DFT results

| Crystal | Space group | Case | Functional | Result |
|---|---|---|---|---|
| Zr6MnGe2 | P-62m | - | DFT (r2SCAN) | mean Bader charge (Zr) 0.98 e; mean Bader charge (Mn) -1.98 e; mean Bader charge (Ge) -1.94 e |
| ScAgZnAl | F-43m | (110) surface, 4.5 Å film | DFT (r2SCAN) | mean distance to the nearest neighbour 2.735 Å; distance between the film's outermost nuclei 2.818 Å; shortest distance between two atoms 2.725 Å |
| ordered Mg0.5Zn0.5S | Pna21 | - | DFT (r2SCAN) | density-of-states mass of the electrons 0.25 mₑ; density-of-states mass of the holes 3.07 mₑ; electrons' least distance to the next band, among the states near their edge 0.85 eV; electron mass in the lightest direction 0.24 mₑ; electron mass in the heaviest direction 0.27 mₑ; distance from the electrons' edge to the other spin's 0.00 eV |
| Mg18Zn18OSe17S18 | P3m1 | - | r2SCANh | calculated band gap with spin-orbit coupling 2.60 eV; density 3.67 g/cm³; energy above competing phases 53 meV/atom |
| D022 VPt3 | I4/mmm | Pt 4f core level, reference: platinum, in space group 225 | DFT (r2SCAN) | binding energy from the Fermi level 71.51 eV; binding energy shift 0.44 eV; initial state part of the shift 0.11 eV; screening part of the shift 0.33 eV |
| Mg3Au4Ga4 | Immm | - | DFT (r2SCAN) | permittivity at 633 nm (ε1) -15; permittivity at 633 nm (ε2) 20 |
| Sn2GePb9 | P3m1 | - | DFT (r2SCAN) | volume 39 Å³/atom |
| BaB2C4 | Ama2 | - | DFT (r2SCAN) | formation energy -0.3 eV/atom |
| Pb2Lu2O5 | P4/mmm | - | WC | calculated smallest direct gap 0.515 eV |
| Mo2O5 | Pmmn | - | r2SCAN+U+rVV10 | rms displacement along one axis at 298 K (Mo) 0.062 Å; rms displacement along one axis at 298 K (O) 0.091 Å |
| α-CrPO4-type SrCo2Fe(PO4)3 | - | - | r2SCAN+U | rms displacement at 298 K (O, a) 0.086 Å; rms displacement at 298 K (O, b) 0.081 Å; rms displacement at 298 K (O, c) 0.082 Å |
| MgS1−xSex (x = 0.875)/CdS interface, strained to InP (001) | - | - | HSE06 + SOC | electron barrier from the first layer into the second -1.238 eV; hole barrier from the first layer into the second -0.245 eV; calculated first layer's gap 3.575 eV; calculated second layer's gap 2.092 eV |